1. SrPtAs in I41md: DFT (PBEsol) phonon contribution to the c-axis resistivity at room temperature 45.65 μΩ cm, electronic MFP λ_e (T = 300 K) 5.229 nm